Simulation summary

Sc2InS4 (space group Fd-3m) by r2SCAN -> unit cell volume (56 atoms) 1266 Å³
Sr2CaGe2N2 (space group P21/m) by r2SCAN -> unit cell volume (14 atoms) 298.5 Å³
La3FeC3 (space group Cmcm) by PBEsol -> unit cell volume (Z = 4) 497.1 Å³
Sc2BN3 (space group P-3m1) by LDA -> unit cell volume 53.90 Å³, number of atoms in the cell 6
Hf3ZrC2Si2 (space group Pm) by PBEsol -> unit cell volume 111.9 Å³, number of formula units Z 1
Co2In3 (space group P-3m1) by WC -> unit cell volume (5 atoms) 87.14 Å³
Ti2RhSi2 (space group P4/mbm) by PBEsol -> unit cell volume 143.1 Å³, number of atoms in the cell 10, volume per atom 14.31 Å³
InAl3P4 (space group Amm2) by PBEsol -> unit cell volume 345.5 Å³, number of formula units Z 2, volume per atom 21.59 Å³